Simulation summary

Crystal & Symmetry & Method & Result \\
\hline
Th2N2Se & P-3m1 & r2SCAN+rVV10 & conventional cell volume (Z = 1) 100.7 Å³ \\
Li4CaCu3F12 & Im-3 & r2SCAN+U & volume of the conventional unit cell (Z = 2) 392.8 Å³ \\
C$_{13}$H$_{12}$F$_2$N$_2$O$_4$ & #7 & r2SCAN+rVV10 & cell volume (66 atoms) 600.6 Å³ \\
N$_3$Y$_2$ & #164 & OFR2 & unit cell volume (Z = 1) 70.25 Å³ \\
Br$_2$Fr$_3$H & #164 & HSEsol & unit cell volume 263.9 Å³; number of formula units Z 1 \\
B$_2$Li$_2$S$_5$ & #63 & PBEsol & conventional cell volume 691.2 Å³; number of atoms in the cell 36 \\
Al$_{24}$B$_7$CuN$_{32}$ & #1 & r2SCAN & unit-cell volume 622.1 Å³; number of formula units Z 1 \\
Hf2ZrCo3 & P4/mmm & MACE-MPA-0 (machine-learned potential) & unit-cell volume (Z = 1) 95.03 Å³ \\
ordered Hg$_{0.5}$Cd$_{0.5}$Te & #160 & PET-OMat-S (machine-learned potential) & cell volume V (hexagonal axes, 12 atoms) 440.5 Å³ \\
rock-salt NbC & Fm-3m & r2SCAN & cell volume V (8 atoms) 90.01 Å³; volume per atom 11.25 Å³ \\
SiZrGe2O8 & P-42m & PBEsol & volume of the conventional unit cell (12 atoms) 117.5 Å³ \\
AlIn$_4$N$_3$Sb$_2$ & #8 & PBEsol & volume of the conventional unit cell (20 atoms) 392.1 Å³; volume per atom 19.60 Å³ \\
CsK$_2$Lu$_4$O$_2$P$_4$Rb & #38 & HSE06 & unit-cell volume 718.1 Å³; number of formula units Z 2 \\
A15 IrNb$_3$ & - & PBEsol & cell volume V (Z = 2) 133.4 Å³ \\
N$_3$Ti$_2$Zr & #164 & PET-OMat-S (machine-learned potential) & volume of the unit cell (Z = 1) 62.79 Å³ \\
FrInS2 & C2/c & PBEsol & unit cell volume (Z = 4) 557.3 Å³ \\